Simulation summary

Ca2BiScO6 (P2_1/c, #14) by r2SCAN meta-GGA => magnetic moment per formula unit 0.00 μB
VFe6Co5 (Cmmm, #65) by revPBE (remark: doubtful; another spin order may be lower) => total magnetization per formula unit 22.95 μB
Cs2RuH8 (C2/c) by r2SCAN meta-GGA => total magnetization per formula unit 0.00 μB
H4MnP3NS6 (R3, #146) by GGA-PBEsol (remark: another spin order may be lower) => total spin moment 5.00 μB/formula unit